We ran HSE06 on MgNi7Ge4O16 [#166] (remark: the magnetic order is undecided) and found that its total magnetic moment is 2.00 μB/formula unit. We ran r2SCAN on Ga2RuO6 [#150] and found that its magnetic moment is 0.13 μB/formula unit. We ran r2SCAN on Ca2Ni3RuP4 [#115] and found that its magnetic moment is 0.00 μB per formula unit. We ran r2SCAN+rVV10 on Fe3CoPtNi7 [Pmmm] (remark: another spin order may be lower) and found that its magnetic moment is 16.60 μB per formula unit.